Calculated properties

| Compound | Space group | Case | Theory | Remark | Result |
|---|---|---|---|---|---|
| TiNbMoRh | P4mm | - | r²SCAN | - | spectral reflectance R(λ) at 450 nm 58 %; spectral reflectance R(λ) at 550 nm 64 %; spectral reflectance R(λ) at 633 nm 68 %; spectral reflectance R(λ) at 650 nm 68 % |
| Mg₃Pd₂Ga₂ | R3̄m | - | r²SCAN | - | wavelength at the reflectance minimum 410 nm; R_min at the reflectivity dip 52 % |
| VB₂F₈ | C2/m | neutral vacant fluorine site (Va(F)) (site 1 of 3), 33-atom simulation cell, with respect to the elemental phases | r2SCAN+rVV10 | doubtful: it includes the strain energy of another functional's geometry | ΔEf 6.41 eV |
| Tl₂TbHoS₄ | P2/m | - | HSE | 4f levels left out | calculated minimum direct band gap 2.35 eV; calculated fundamental gap including spin–orbit effects 1.89 eV; calculated minimum direct band gap with spin-orbit coupling 2.32 eV |
| Cu(AsF6)F | Imma | - | r²SCAN | - | largest spin magnetic moment in an atom-centered sphere 0.75 μB; mean spin splitting ⟨ΔEs⟩ of the filled bands (topmost 1 eV) 0.005 eV; mean spin splitting ⟨ΔEs⟩ of the empty bands (lowest 1 eV) 0.019 eV; min E(other magnetic orders) − min E(altermagnetic orders) 0.0 meV per magnetic atom |
| inverse perovskite Sr₃SnO | - | electrons | HSE06 + SOC | - | Seebeck coefficient at 300 K and a carrier concentration of 1e+18 cm⁻³ -75 μV/K; Seebeck coefficient at 300 K and a carrier concentration of 1e+19 cm⁻³ -98 μV/K; Seebeck coefficient at 300 K and a carrier concentration of 1e+20 cm⁻³ -46 μV/K |
| AgZnGa2 | Pmna | - | r²SCAN | - | atomic volume 17.1 Å³ per atom |
| NH₄At | Imm2 | +1% equibiaxial strain in (001) | N12 | - | atomic volume 18.3 Å³ per atom |
| MgCoBr₄ | C2/m | - | r2SCAN+U+rVV10 | - | cobalt 3d occupation number per atom 7.3; Co 3d-band center vs. VBM (occupied states) -3.36 eV; bromine 4p occupation number per atom 5.6; Br 4p-band center vs. VBM (occupied states) -1.91 eV |
| Ba3Sc2Bi4 | C2/m | - | r2SCAN+rVV10 | - | Sc–Bi nearest-neighbor distance 2.79 angstrom; Ba–Bi nearest-neighbor distance 3.47 angstrom |
| NaNbO₃/PbHfO₃ heterojunction (substrate: KNbO₃(001)) | - | - | a dielectric-dependent hybrid + SOC | - | valence-band edge of NaNbO₃ above that of PbHfO₃ -0.586 eV; calculated band gap of NaNbO₃ 3.134 eV; calculated band gap of PbHfO₃ 3.058 eV |
| CrTiSi3C5 | P3m1 | +1% biaxial strain in the (0001) plane | GGA-PBEsol | without LO-TO splitting | top zone-centre optical mode 803 cm^-1 |
| La₃GaO₆ | Cmc2₁ | magnesium at the lanthanum position (MgLa), 8b site (0.19, 0.39, 0.04), under growth conditions most favorable to the defect | r2SCAN with HSE06 band edges | further charges may be stable | E_form (EF at midgap) 0.92 eV |
| Y₂Ru₃Ga | R3̄m | - | r2SCAN + SOC | - | net spin magnetization 0.22 T |
| HgGa₄P₄Te | R3m | -3.6% equibiaxial strain in (0001) | BLYP | - | near-Fermi-level density of states (DOS, window half-width ≈ 0.2 eV) 0.155 states/eV per atom |
| MgMnVS₄ | Imm2 | 600 K | r²SCAN | - | wavenumber below which modes carry 50% of the heat in a polycrystal with 100 nm grains 60 cm^-1; wavenumber below which modes carry 90% of the heat in a polycrystal with 100 nm grains 153 cm^-1 |
| ErMg₃Ni₈ | R3m | (112̄0) surface plane, without spin polarization | r²SCAN | - | WF 4.08 eV |
| Se-Sb-As-Ge glass (25 at.% Sb, 23 at.% As and 12 at.% Ge, balance Se) | - | - | r2SCAN+rVV10 | a learned potential made the glass | ρ 4.98 g/cc |
| Ca2Pd3Au | R-3m | - | r²SCAN | - | mean Ca Bader volume 13.8 Å³; mean Pd Bader volume 21.6 Å³; mean Au Bader volume 23.8 Å³ |
| Ti₃V₂O₉ | C2/c | (201̄) surface plane, O termination above Ti, O, O, O, Ti, O, V₂O, O, Ti, O, O, O, Ti, O, O and O, from the bulk band edges | r2SCAN+U | - | surface IP 5.57 eV |
| SnHf2S2Se4 | C2 | - | B1WC | - | calculated band gap 0.89 eV |
| Co3(PO4)4 | P21/c | - | r2SCAN+U | - | atomic volume 12.5 Å³ per atom |
| Ru₂CuAl₆ | C2/m | P = 10 GPa | WC | - | near-Fermi-level density of states (DOS, window half-width ≈ 0.2 eV) 0.195 states/eV per atom |
| TbTaO₄ | C2/c | - | r²SCAN | - | highest lattice vibrational frequency 838 cm^-1; highest zone-center longitudinal optical phonon frequency 834 cm^-1; ⟨ωph⟩ 361 cm^-1; Debye temperature from the first moment of the phonon density of states 692 K; largest gap in the phonon spectrum 0 cm^-1; ZPVE 67.1 meV per atom |